DFT results

Crystal  Symmetry  Functional  Result
tetragonal Ti2FeIr2PdZn2  P-4m2, no. 115  r²SCAN  cell volume V (8 atoms) 109.6 Å³
Ba2Mn2CoNiP4  C222  GGA-PBEsol  cell volume V 348.8 Å³; number of atoms in the cell 20; volume per atom 17.44 Å³
orthorhombic Na2SrSbH  Pmma, no. 51  r2SCAN+rVV10  cell volume V (10 atoms) 237.7 Å³
LiMg2Ga  Fm-3m  vdW-DF-C09  cell volume V (Z = 4) 294.4 Å³; volume per atom 18.40 Å³